Calculated properties

Q: What does r²SCAN+U give for BaMnAsO₆ (P312, no. 149) (for T = 600 K) (remark: metallic, and in good metals electrons carry most of the heat; the lattice part leaves out scattering by electrons, so may be too high)?
A: The intragrain lattice thermal conductivity along a for a grain size of 100 nm is 2.4 W m-1 K-1, the κL along b in a single 100 nm grain is 2.4 W m-1 K-1 and the grain-interior phonon thermal conductivity parallel to c at 100 nm grain size is 1.3 W m-1 K-1.

Task: estimate the r²SCAN+rVV10 result for BaP₁₅ (P1̄, no. 2) (for T = 600 K) (remark: metallic, and in good metals electrons carry most of the heat; the lattice part leaves out scattering by electrons, so may be too high).
Answer: intragrain lattice thermal conductivity along a for a grain size of 100 nm 1.0 W m-1 K-1, κL along b in a single 100 nm grain 1.7 W m-1 K-1 and grain-interior phonon thermal conductivity parallel to c at 100 nm grain size 0.59 W m-1 K-1

Task: estimate the r2SCAN result for smithsonite (ZnCO₃) (for T = 300 K).
Answer: intragrain lattice thermal conductivity along a for a grain size of 100 nm 4.2 W m-1 K-1, κL along b in a single 100 nm grain 4.2 W m-1 K-1 and grain-interior phonon thermal conductivity parallel to c at 100 nm grain size 3.9 W m-1 K-1

Task: estimate the r2SCAN result for AgPdInO₄ (Imma, no. 74) (for T = 300 K).
Answer: intragrain lattice thermal conductivity along a for a grain size of 100 nm 4.1 W m-1 K-1, κL along b in a single 100 nm grain 3.1 W m-1 K-1 and grain-interior phonon thermal conductivity parallel to c at 100 nm grain size 2.2 W m-1 K-1

Q: What does r2SCAN give for delafossite AgRhO₂ (R3̄m, no. 166) (for T = 300 K)?
A: The intragrain lattice thermal conductivity along a for a grain size of 100 nm is 37 W m-1 K-1, the κL along b in a single 100 nm grain is 37 W m-1 K-1 and the grain-interior phonon thermal conductivity parallel to c at 100 nm grain size is 20 W m-1 K-1.

Q: What does r²SCAN+rVV10 give for MgCdTe2 (Cm) (at 300 K)?
A: The intragrain lattice thermal conductivity along a for a grain size of 100 nm is 1.7 W m-1 K-1, the κL along b in a single 100 nm grain is 2.5 W m-1 K-1 and the grain-interior phonon thermal conductivity parallel to c at 100 nm grain size is 1.9 W m-1 K-1.

Q: What does r²SCAN+U give for BaFe₂(PO₄)₂ (P1, no. 1) (for T = 300 K)?
A: The intragrain lattice thermal conductivity along a for a grain size of 100 nm is 2.8 W m-1 K-1, the κL along b in a single 100 nm grain is 3.0 W m-1 K-1 and the grain-interior phonon thermal conductivity parallel to c at 100 nm grain size is 1.5 W m-1 K-1.

Task: estimate the r²SCAN+rVV10 result for GeAsP (C2, no. 5) (for T = 600 K).
Answer: intragrain lattice thermal conductivity along a for a grain size of 100 nm 1.3 W m-1 K-1, κL along b in a single 100 nm grain 4.7 W m-1 K-1 and grain-interior phonon thermal conductivity parallel to c at 100 nm grain size 4.5 W m-1 K-1

Task: estimate the r2SCAN result for Rb2Cu2TiS4 (P42/mcm) (at 300 K).
Answer: intragrain lattice thermal conductivity along a for a grain size of 100 nm 1.8 W m-1 K-1, κL along b in a single 100 nm grain 1.8 W m-1 K-1 and grain-interior phonon thermal conductivity parallel to c at 100 nm grain size 0.96 W m-1 K-1

Q: What does r2SCAN give for V₃AsTe₃ (P6₃/m, no. 176) (for T = 300 K)?
A: The intragrain lattice thermal conductivity along a for a grain size of 100 nm is 1.7 W m-1 K-1, the κL along b in a single 100 nm grain is 1.7 W m-1 K-1 and the grain-interior phonon thermal conductivity parallel to c at 100 nm grain size is 3.6 W m-1 K-1.

Task: estimate the r2SCAN result for Sr₃Cu₂Zn₂As₄ (P3̄m1, no. 164) (for T = 300 K).
Answer: intragrain lattice thermal conductivity along a for a grain size of 100 nm 3.7 W m-1 K-1, κL along b in a single 100 nm grain 3.7 W m-1 K-1 and grain-interior phonon thermal conductivity parallel to c at 100 nm grain size 1.3 W m-1 K-1

Task: estimate the r²SCAN+U result for Cr₃O₄ (I4₁/amd, no. 141) (for T = 600 K).
Answer: intragrain lattice thermal conductivity along a for a grain size of 100 nm 5.6 W m-1 K-1, κL along b in a single 100 nm grain 5.6 W m-1 K-1 and grain-interior phonon thermal conductivity parallel to c at 100 nm grain size 3.6 W m-1 K-1

Task: estimate the r2SCAN result for LaMgAuP₂ (P3m1, no. 156) (for T = 300 K).
Answer: intragrain lattice thermal conductivity along a for a grain size of 100 nm 1.4 W m-1 K-1, κL along b in a single 100 nm grain 1.4 W m-1 K-1 and grain-interior phonon thermal conductivity parallel to c at 100 nm grain size 0.59 W m-1 K-1

Q: What does r²SCAN+U give for TmCrTeO6 (P-31c) (at 300 K)?
A: The intragrain lattice thermal conductivity along a for a grain size of 100 nm is 8.0 W m-1 K-1, the κL along b in a single 100 nm grain is 8.0 W m-1 K-1 and the grain-interior phonon thermal conductivity parallel to c at 100 nm grain size is 6.7 W m-1 K-1.

Task: estimate the r2SCAN result for AgCuHgSiSe4 (I-4) (at 300 K).
Answer: intragrain lattice thermal conductivity along a for a grain size of 100 nm 0.55 W m-1 K-1, κL along b in a single 100 nm grain 0.55 W m-1 K-1 and grain-interior phonon thermal conductivity parallel to c at 100 nm grain size 0.42 W m-1 K-1

Task: estimate the r2SCAN result for NaInGe₂O₆ (C2/c, no. 15) (for T = 600 K).
Answer: intragrain lattice thermal conductivity along a for a grain size of 100 nm 1.4 W m-1 K-1, κL along b in a single 100 nm grain 1.5 W m-1 K-1 and grain-interior phonon thermal conductivity parallel to c at 100 nm grain size 2.3 W m-1 K-1

Task: estimate the r2SCAN result for defect stannite ZnGa₂Se₄ (I4̄2m, no. 121) (for T = 600 K).
Answer: intragrain lattice thermal conductivity along a for a grain size of 100 nm 3.1 W m-1 K-1, κL along b in a single 100 nm grain 3.1 W m-1 K-1 and grain-interior phonon thermal conductivity parallel to c at 100 nm grain size 2.3 W m-1 K-1

Task: estimate the r²SCAN+rVV10 result for YBiTe₃ (P2₁/m, no. 11) (for T = 600 K).
Answer: intragrain lattice thermal conductivity along a for a grain size of 100 nm 0.40 W m-1 K-1, κL along b in a single 100 nm grain 0.83 W m-1 K-1 and grain-interior phonon thermal conductivity parallel to c at 100 nm grain size 0.42 W m-1 K-1

Q: What does r²SCAN+rVV10 give for AgIn₃As₂S₂ (P4̄m2, no. 115) (for T = 300 K)?
A: The intragrain lattice thermal conductivity along a for a grain size of 100 nm is 1.9 W m-1 K-1, the κL along b in a single 100 nm grain is 1.9 W m-1 K-1 and the grain-interior phonon thermal conductivity parallel to c at 100 nm grain size is 0.40 W m-1 K-1.

Q: What does r2SCAN give for SrP2O6 (P21/c) (at 300 K)?
A: The intragrain lattice thermal conductivity along a for a grain size of 100 nm is 2.4 W m-1 K-1, the κL along b in a single 100 nm grain is 1.1 W m-1 K-1 and the grain-interior phonon thermal conductivity parallel to c at 100 nm grain size is 1.2 W m-1 K-1.

Task: estimate the r²SCAN+U result for ZnMn₂O₄ (I4₁/amd, no. 141) (for T = 300 K).
Answer: intragrain lattice thermal conductivity along a for a grain size of 100 nm 11 W m-1 K-1, κL along b in a single 100 nm grain 11 W m-1 K-1 and grain-interior phonon thermal conductivity parallel to c at 100 nm grain size 5.7 W m-1 K-1

Q: What does r²SCAN+rVV10 give for CuIn₅Se₄S₄ (P4̄2m, no. 111) (for T = 300 K)?
A: The intragrain lattice thermal conductivity along a for a grain size of 100 nm is 2.5 W m-1 K-1, the κL along b in a single 100 nm grain is 2.5 W m-1 K-1 and the grain-interior phonon thermal conductivity parallel to c at 100 nm grain size is 1.6 W m-1 K-1.

Task: estimate the r2SCAN result for SrO₂ (C2/c, no. 15) (for T = 300 K).
Answer: intragrain lattice thermal conductivity along a for a grain size of 100 nm 3.0 W m-1 K-1, κL along b in a single 100 nm grain 3.0 W m-1 K-1 and grain-interior phonon thermal conductivity parallel to c at 100 nm grain size 2.7 W m-1 K-1

Task: estimate the r2SCAN result for orthorhombic LiTiO(PO₄) (for T = 300 K).
Answer: intragrain lattice thermal conductivity along a for a grain size of 100 nm 2.6 W m-1 K-1, κL along b in a single 100 nm grain 3.5 W m-1 K-1 and grain-interior phonon thermal conductivity parallel to c at 100 nm grain size 2.4 W m-1 K-1